Calculated properties

r²SCAN+rVV10 gives K3SbTe3 (P213, No. 198) a formation energy of -0.9 eV per atom.
DFT (PBE) predicts that V2O2BrCl (R3, No. 146) has a calculated energy band gap of 0.1 eV.
DFT (PBEsol) gives ordered Ta0.4Nb0.6 (R-3m, No. 166) a B0 of 193 GPa.
r²SCAN+U fit to orders, Monte Carlo predicts that BaMnO2 (P3121) (transition: Néel) has a Néel point from a spin-model fit to magnetic orders of 209 K.